First-principles data

r²SCAN gives Y6Mg5Ga [Cmmm, No. 65] an average QTAIM charge of Y of 1.09 e, an average QTAIM charge of Mg of -0.85 e and an average QTAIM charge of Ga of -2.33 e. r²SCAN gives oxide argyrodite Li6O(PO4)Br an average QTAIM charge of Li of 0.90 e, an average QTAIM charge of P of 3.86 e, an average QTAIM charge of O of -1.67 e and an average QTAIM charge of Br of -0.89 e. r²SCAN predicts that BiMgS2Cl [C2/m] has an average QTAIM charge of Bi of 1.39 e, an average QTAIM charge of Mg of 1.72 e, an average QTAIM charge of S of -1.13 e and an average QTAIM charge of Cl of -0.85 e. r²SCAN predicts that Ni9InGa2 [P4/mmm, No. 123] has an average QTAIM charge of Ni of -0.16 e, an average QTAIM charge of In of 0.55 e and an average QTAIM charge of Ga of 0.45 e. r²SCAN predicts that MgRh2Al [P4/mmm, No. 123] has an average QTAIM charge of Mg of 1.59 e, an average QTAIM charge of Rh of -1.81 e and an average QTAIM charge of Al of 2.03 e. r²SCAN predicts that Sr2Au4InSi3 [P-4m2, No. 115] has an average QTAIM charge of Sr of 1.43 e, an average QTAIM charge of Au of -1.04 e, an average QTAIM charge of In of 0.49 e and an average QTAIM charge of Si of 0.27 e. r²SCAN predicts that Ti2Pt2Cu2InAl [P-4m2] has an average QTAIM charge of Ti of 1.49 e, an average QTAIM charge of Pt of -2.17 e, an average QTAIM charge of Cu of -0.41 e, an average QTAIM charge of In of 0.34 e and an average QTAIM charge of Al of 1.87 e. r2SCAN+rVV10 gives SrAs [P-6m2, No. 187] an average QTAIM charge of Sr of 1.40 e and an average QTAIM charge of As of -1.40 e. r²SCAN gives Ca3Zn4Ga2 [C2/m, No. 12] an average QTAIM charge of Ca of 1.36 e, an average QTAIM charge of Zn of -0.58 e and an average QTAIM charge of Ga of -0.88 e. r²SCAN gives Sr3ZnIn3 [C2/m] an average QTAIM charge of Sr of 1.32 e, an average QTAIM charge of Zn of -0.58 e and an average QTAIM charge of In of -1.13 e. r2SCAN+rVV10 predicts that Ra2AsBr [R-3m, No. 166] has an average QTAIM charge of Ra of 1.40 e, an average QTAIM charge of As of -1.92 e and an average QTAIM charge of Br of -0.87 e. r2SCAN+U gives Mg6ZnFeO8 [P4/mmm] an average QTAIM charge of Mg of 1.75 e, an average QTAIM charge of Zn of 1.31 e, an average QTAIM charge of Fe of 1.41 e and an average QTAIM charge of O of -1.65 e.